Calculated properties

Ca<sub>3</sub>Ru<sub>2</sub>Ga<sub>9</sub> (Immm) by r2SCAN → volume of the conventional unit cell (28 atoms) 506.2 Å³